First-principles data

1. cubic Sr2TiFeO6 (No. 225): DFT-PBEsol cell volume 444.2 Å³, number of atoms in the cell 40, volume per atom 11.10 Å³
2. rhombohedral HfNbH3 (No. 160): DFT-r2SCAN cell volume (hexagonal axes) 144.5 Å³, number of atoms in the cell 15
3. monoclinic Rb5GdMo4O16 (No. 10): PBE+U cell volume 491.4 Å³, number of formula units Z 1
4. orthorhombic K2SiP2 (No. 72): DFT-HSE06 volume of the conventional unit cell (Z = 4) 546.0 Å³
5. monoclinic (SOCl2)(Cl2) (No. 8): r2SCAN+D4 volume of the unit cell 343.0 Å³, number of atoms in the cell 12
6. rhombohedral Rb3Au3As2 (No. 166): r2SCAN+rVV10 volume of the unit cell (hexagonal axes) 700.3 Å³, number of formula units Z 3
7. rhombohedral Na2LiCuTe2 (No. 160): DFT-r2SCAN unit cell volume (hexagonal axes) 459.0 Å³, number of formula units Z 3
8. Sr3SiS (P3m1): revPBE unit cell volume (Z = 1) 194.9 Å³
9. tetragonal Zn2InAl2 (No. 139): vdW-DF-cx unit cell volume 183.8 Å³, number of formula units Z 2, volume per atom 18.38 Å³
10. cubic PdRu3 (No. 221): DFT-r2SCAN unit cell volume 55.21 Å³, number of atoms in the cell 4
11. tetragonal BaAgSF (No. 129): DFT-r2SCAN conventional cell volume 168.8 Å³, number of formula units Z 2, volume per atom 21.10 Å³
12. monoclinic Sb2OSe2 (No. 12): r2SCAN+rVV10 unit-cell volume 480.2 Å³, number of formula units Z 4